Calculated properties

[r2SCAN meta-GGA] Ba4Zn5As2O6 (I4/mmm): cell volume = 597.4 Å³, number of formula units Z = 2
[DFT (PBEsol)] OsAs2Se (P21/c): unit cell volume = 621.4 Å³, number of formula units Z = 8
[PBE+D3(BJ)] PtS2 (P-3m1): unit cell volume (Z = 1) = 51.67 Å³
[r²SCANh] Mg2OsH6 (R-3): conventional cell volume (hexagonal axes) = 219.2 Å³, number of formula units Z = 3